When HfGeP (P4/nmm) is calculated with hybrid DFT (HSE06), the V/N is 17.4 Å^3/atom.
When V2Se3 (C2/m) is calculated with r²SCAN+rVV10, the distance to the convex hull is 158 meV per atom, the cohesive energy per atom is 4.45 eV per atom and the density is 5.57 g/cc.
We ran DFT (r2SCAN) on InPt4Sc3 (Pmma) and found that its magnetization M is 0.00 μ_B/atom.
We ran GAM on Al5In (P4/mmm) and found that its lowest zone-center optical phonon frequency (negative if imaginary) is 86.78 1/cm.
We ran r²SCAN+U+rVV10 on RbSn2VF8 (P-1) and found that its effective mass of holes in a direction inclined at 21° to [111] is 3.7 mₑ, its effective hole mass along a direction tilted 3° from the c axis is 4.9 mₑ and its effective mass of holes in a direction inclined at 21° to [1−10] is 38 mₑ.
We ran r²SCAN+D3(BJ)-ATM on a P_S center (site 4 of 4) in MoW3S4Se2Te2 (P3m1) (1-in-16 replacement) and found that its theoretical gap between the highest occupied and lowest unoccupied levels is 0.000 eV.
When CdPbAg2Cl6 (R-3) is calculated with r²SCAN+rVV10, the conduction-band density-of-states effective mass is 0.69 mₑ, the effective conduction band density of states (300 K) is 1.4e+19 cm^-3, the splitting between the lowest and second-lowest conduction bands is 0.89 eV, the effective mass of holes is 4.4 mₑ, the m_h* (DOS) is 14 mₑ and the effective density of states in the valence band at 300 K is 1.3e+21 cm^-3.
We ran DFT (r2SCAN) on a (001) slab of IrLaGe3 (I4mm) (top layer Ir, then 2 Ge) and found that its work function φ is 4.85 eV.
When Na2RbH3 (Immm) is calculated with DFT (PBEsol), the average ε_∞ is 3.099 and the long-wavelength refractive index n_∞ averaged over polarisation directions is 1.760.
When RhK2F6 (P-3m1) is calculated with DFT (r2SCAN), the theoretical E_g is 0.42 eV.
When RhLi3H4 (Cmcm) is calculated with DFT (r2SCAN), the ω_max is 1918 1/cm, the average phonon frequency is 679 1/cm, the θ_D (from mean phonon frequency) is 1303 K, the width of the widest forbidden frequency range between phonon bands is 546 1/cm, the ZPVE is 126.3 meV per atom and the specific heat c_v at 298 K is 0.875 J/g·K.
We ran DFT (r2SCAN) on NiCo4Hf (F-43m) and found that its plasma energy ħω_p is 3.74 eV, its rms band velocity at the Fermi level is 2.37 ×10⁵ m/s, its figure of merit ρ_0λ is 12.3 ×10⁻¹⁶ Ω m² and its degree of spin polarization of the current is 64 %.